Computed values

Calculations on Zn2InCrO5 in P63/mmc with PBE+U yield a unit cell volume (18 atoms) of 222.7 Å³.

Calculations on LaMg3Pd2 in P6/mmm, no. 191 with r²SCAN yield a cell volume (18 atoms) of 383.6 Å³ and a volume per atom of 21.31 Å³.

Calculations on W4Ru in I4/mmm, no. 139 with GGA-PBEsol yield a volume of the unit cell (10 atoms) of 153.3 Å³.

Calculations on SnSi3C2Ge2 in Pm, no. 6 with PET-OMat-S (machine-learned potential) yield a unit cell volume of 129.9 Å³ and a number of formula units Z of 1.